Q: What does hybrid DFT (HSE06) give for CuAg₃Br₄ (P4̄3m, no. 215)?
A: The calculated band gap is 2.11 eV.

Task: estimate the DFT (r2SCAN) result for In₃Cd (R3̄m, no. 166).
Answer: calculated band gap 0.00 eV

Task: estimate the DFT-LDA result for CrTi2VC4 (C2/m) (+0.8% biaxial strain in the (100) plane).
Answer: calculated band gap 0.00 eV

Task: estimate the r2SCAN+rVV10 result for Ra₂Fr₃SbBr₄ (P3̄m1, no. 164).
Answer: calculated band gap 0.85 eV

Q: What does DFT (PBE) give for Pb2Mn3O8 (C2/m)?
A: The calculated band gap is 1.11 eV.

Task: estimate the DFT (PBEsol) result for AlNiRuTa (P4mm, no. 99).
Answer: calculated band gap 0.00 eV

Task: estimate the hybrid DFT (HSE06) result for CdCaS₂ (P4/mmm, no. 123).
Answer: calculated band gap 1.11 eV

Task: estimate the DD-r2SCANH result for orthorhombic Ca2Si (Pnma).
Answer: calculated band gap 0.82 eV
When it is measured, the band gap is 0.9 eV (298 K).

Q: What does rev-vdW-DF2 give for LiBH₄ (P2₁3, no. 198)?
A: The calculated band gap is 6.11 eV.

Q: What does hybrid DFT (HSE06) give for Pt₃Cs₂S₄ (Fmmm, no. 69)?
A: The calculated band gap is 2.61 eV.

Task: estimate the GW (G₀W₀@PBE) result for SnSi (F-43m).
Answer: calculated band gap 0.91 eV

Task: estimate the r2SCAN+rVV10 result for IrNa₃F₆ (R3̄, no. 148).
Answer: calculated band gap 3.11 eV

Q: What does DFT (r2SCAN) give for Hg₃ZrSiTe (P4/nmm, no. 129)?
A: The calculated band gap is 0.00 eV.

Task: estimate the HSE06+D3(BJ) result for GeSi₃O₈ (P3, no. 143) (uniaxial strain ∥ [0001]: +1.6%, transverse dimensions constant).
Answer: calculated band gap 6.54 eV

Task: estimate the DFT (PBE) result for Cs₆Te₂S (P4₂/mnm, no. 136).
Answer: calculated band gap 1.14 eV

Task: estimate the hybrid DFT (HSE06) result for SrN₆ (C2/c, no. 15).
Answer: calculated band gap 4.48 eV